{"compound": "C6 Cs2 N6 Ru1 Zn1", "space_group": "Fm-3m, cubic", "method": "HSE06", "calculated band gap [eV]": 5.8}
{"compound": "TiAl3 intermetallic", "space_group": "P4/mmm, tetragonal", "system": "constrained to the CoAl3 lattice", "method": "WC", "density of states within about 0.2 eV of the Fermi level [states/eV per atom]": 0.720}